DFT results

DFT-HSE06 predicts that zinc(II) fluoride (ZnF2) (space group P21/m) has a conventional cell volume of 71.22 Å³ and a number of atoms in the cell of 6. PET-MAD-S 1.6+D3(BJ) (machine-learned potential) predicts that KAgPtF6 (space group P312) has a cell volume V of 156.9 Å³ and a number of atoms in the cell of 9. DFT-PBEsol gives dicobalt boride (Co2B) (space group C2/m) a cell volume V (Z = 4) of 102.7 Å³. DFT-PBE gives B1 N1 Ta3 (space group Pnma) a volume of the conventional unit cell of 253.4 Å³, a number of formula units Z of 4 and a volume per atom of 12.67 Å³. DFT-r2SCAN gives Ga1 Sr3 (space group P4/mmm) a volume of the unit cell (4 atoms) of 167.4 Å³. GAM gives Co1 In8 Zr2 (space group P4/mmm) a volume of the conventional unit cell (Z = 1) of 244.3 Å³. PBE+D3(BJ) gives Re1 S1 Te1 (space group P-6m2) a volume of the unit cell (Z = 2) of 120.9 Å³. DFT-PBEsol gives Nb1 Ta1 V1 W1 (space group F-43m) a cell volume V (Z = 4) of 254.0 Å³. DFT-PBEsol gives K2 Te5 (space group C2/m) a volume of the conventional unit cell (14 atoms) of 503.4 Å³. SevenNet-0 (machine-learned potential) gives Be2 Cd2 S1 Se3 (space group P3m1) a unit cell volume of 179.5 Å³, a number of formula units Z of 1 and a volume per atom of 22.44 Å³. PET-OMAD-S (machine-learned potential) predicts that Mg1 S1 Se7 Zn7 (space group P3m1) has a unit cell volume of 358.5 Å³ and a number of formula units Z of 1. MACE-MPA-0 (machine-learned potential) gives CdIn4P4Se (space group R3m) a unit-cell volume (hexagonal axes) of 816.2 Å³ and a number of formula units Z of 3.